YSc2InC (P4/mmm, no. 123) by DFT (r2SCAN) => 400–700 nm absorption cross section per volume of a sphere in water in the small-particle limit 12 μm²/μm³, 700–1350 nm absorption cross section per volume of a sphere in water in the small-particle limit 4.2 μm²/μm³